First-principles data

[DFT-HSE06] AgHg2InSeS3 in Cm, no. 8: ΔH_mix relative to AgHg2InS4 (I-42m) and AgHg2InSe4 (I-42m) = 2.522 meV/atom